Computed values

trigonal NZr2 (P-3m1, No. 164) | r2SCAN | mean Bader basin volume (Zr): 17.7 Å³ | mean Bader basin volume (N): 12.5 Å³
YB6 (Pm-3m), dilute Ti solute on Y's site | r2SCAN | heat of solution at saturation: 2.98 eV | change of volume: 1.7 Å³ per solute atom | solute moment: 1.1 μB